When Ti8NiCu3 in P4/mmm is calculated with r²SCAN, the unit cell volume (12 atoms) is 180.4 Å³.

We ran r²SCAN on triclinic Cd2CuO8P2 in P-1 and found that its unit cell volume is 164.4 Å³, its number of formula units Z is 1 and its volume per atom is 12.64 Å³.